| Crystal | Symmetry | Method | Resistivity–mean free path product along the worst axis [×10⁻¹⁶ Ω m²] |
|---|---|---|---|
| Y2Ir3CuSi4 | P-4m2, No. 115 | r2SCAN | 40.7 |